DFT results

HSE06 predicts that tetragonal ZrPd2Zn (I4/mmm, No. 139) has a unit cell volume of 128.7 Å³ and a number of atoms in the cell of 8.
PET-OMat-S (machine-learned potential) gives MnPtF6 (R-3) a conventional cell volume (hexagonal axes, 24 atoms) of 345.3 Å³.
r2SCAN+U gives Sr2CoMnO6 (Fm-3m) a conventional cell volume of 454.8 Å³, a number of atoms in the cell of 40 and a volume per atom of 11.37 Å³.
PET-OMat-S (machine-learned potential) gives tetragonal CaHfNi2 (P4/mmm, No. 123) a cell volume (Z = 1) of 72.31 Å³ and a volume per atom of 18.08 Å³.
PBE gives tetragonal Ba3Ca2LaSi3 (P4/nmm, No. 129) a cell volume V (Z = 2) of 612.9 Å³.
r2SCAN+rVV10 gives rhombohedral Pt3S5Se (R3, No. 146) a conventional cell volume (hexagonal axes, 27 atoms) of 518.1 Å³.
vdW-DF-cx predicts that hexagonal NbPI (P-6m2, No. 187) has a volume of the unit cell (Z = 2) of 134.4 Å³.
PBE gives orthorhombic HfZrN (Cmmm, No. 65) a unit cell volume of 190.2 Å³ and a number of formula units Z of 4.